Calculated properties

zinc-blende copper(I) chloride [F-43m, #216] by an optimally tuned hybrid (PBE-based) => SR exact-exchange weight from optimal tuning 32.8 %, Wannier spread Ω of the orbital used for tuning 1.24 Å²
Cd4BeSe5 [I-4, #82] by an optimally tuned hybrid (PBE-based) => SR exact-exchange weight from optimal tuning 33.7 %, Wannier spread Ω of the orbital used for tuning 2.90 Å²
RbCu2VS4 [Ama2, #40] by an optimally tuned hybrid (PBE-based) => SR exact-exchange weight from optimal tuning 22.8 %, Wannier spread Ω of the orbital used for tuning 2.23 Å²
BeGa2SiN4 [Pc, #7] by an optimally tuned hybrid (PBE-based) => SR exact-exchange weight from optimal tuning 26.6 %, Wannier spread Ω of the orbital used for tuning 1.39 Å²
calcite-type indium borate by an optimally tuned hybrid (PBE-based) => SR exact-exchange weight from optimal tuning 29.5 %, Wannier spread Ω of the orbital used for tuning 0.96 Å²